Simulation summary

SiMe(CF3)(NMe2)2, 100 °C; B3LYP-D3(BJ) energies with OrbMol vibrations in transition-state theory; log (base 10) of the selectivity factor for oxide 11.4